{"compound": "a-SbTeSe (atomic ratio Sb:Te:Se = 12:49:39)", "method": "r2SCAN+rVV10", "remark": "a learned potential made the glass; this method failed its lab check; its conductivities tend to be low", "Allen-Feldman thermal conductivity at 300 K [W/(m K)]": 0.143, "thermal diffusivity at 300 K [mm²/s]": 0.118}
{"compound": "a-Si:H (95 at.% Si and 5 at.% H, ρ = 2.381 g/cm³)", "method": "r2SCAN+rVV10", "remark": "a learned potential made the glass; this method failed its lab check; its conductivities tend to be low", "Allen-Feldman thermal conductivity at 300 K [W/(m K)]": 0.774, "thermal diffusivity at 300 K [mm²/s]": 0.445}
{"compound": "amorphous Si58Al42 oxynitride with 28% N", "method": "r2SCAN+rVV10", "remark": "a learned potential made the glass; this method failed its lab check; its conductivities tend to be low", "Allen-Feldman thermal conductivity at 300 K [W/(m K)]": 1.19, "thermal diffusivity at 300 K [mm²/s]": 0.559}
{"compound": "amorphous Zn62Ge30In8 oxide", "method": "r2SCAN+rVV10", "remark": "a learned potential made the glass; this method failed its lab check; its conductivities tend to be low", "Allen-Feldman thermal conductivity at 300 K [W/(m K)]": 0.684, "thermal diffusivity at 300 K [mm²/s]": 0.272}
{"compound": "amorphous Si60C40 at 2.644 g/cm³", "method": "r2SCAN+rVV10", "remark": "a learned potential made the glass; this method failed its lab check; its conductivities tend to be low", "Allen-Feldman thermal conductivity at 300 K [W/(m K)]": 1.08, "thermal diffusivity at 300 K [mm²/s]": 0.543}
{"compound": "a-Si27.6P4.9O67.5", "method": "r2SCAN+rVV10", "remark": "a learned potential made the glass; the cells have voids; this method failed its lab check; its conductivities tend to be low", "Allen-Feldman thermal conductivity at 300 K [W/(m K)]": 0.896, "thermal diffusivity at 300 K [mm²/s]": 0.539}
{"compound": "a-GeSbSe (atomic ratio Ge:Sb:Se = 47:19:34)", "method": "r2SCAN+rVV10", "remark": "a learned potential made the glass; this method failed its lab check; its conductivities tend to be low", "Allen-Feldman thermal conductivity at 300 K [W/(m K)]": 0.191, "thermal diffusivity at 300 K [mm²/s]": 0.132}
{"compound": "a-Al30.6La11.3O48.2N9.9", "method": "r2SCAN+rVV10", "remark": "a learned potential made the glass; this method failed its lab check; its conductivities tend to be low", "Allen-Feldman thermal conductivity at 300 K [W/(m K)]": 0.945, "thermal diffusivity at 300 K [mm²/s]": 0.426}
{"compound": "a-InSnTeSe (atomic ratio In:Sn:Te:Se = 11:7:30:52)", "method": "r2SCAN+rVV10", "remark": "a learned potential made the glass; this method failed its lab check; its conductivities tend to be low", "Allen-Feldman thermal conductivity at 300 K [W/(m K)]": 0.151, "thermal diffusivity at 300 K [mm²/s]": 0.118}
{"compound": "a-GeTeS (atomic ratio Ge:Te:S = 36:39:25)", "method": "r2SCAN+rVV10", "remark": "a learned potential made the glass; this method failed its lab check; its conductivities tend to be low", "Allen-Feldman thermal conductivity at 300 K [W/(m K)]": 0.143, "thermal diffusivity at 300 K [mm²/s]": 0.112}
{"compound": "an amorphous solid of 67.5% SiO2, 32.5% Na2O by moles", "method": "r2SCAN+rVV10", "remark": "a learned potential made the glass; this method failed its lab check; its conductivities tend to be low", "Allen-Feldman thermal conductivity at 300 K [W/(m K)]": 0.715, "thermal diffusivity at 300 K [mm²/s]": 0.364}
{"compound": "a-Si29.7Zr9.9O23N37.5", "method": "r2SCAN+rVV10", "remark": "a learned potential made the glass; this method failed its lab check; its conductivities tend to be low", "Allen-Feldman thermal conductivity at 300 K [W/(m K)]": 0.967, "thermal diffusivity at 300 K [mm²/s]": 0.464}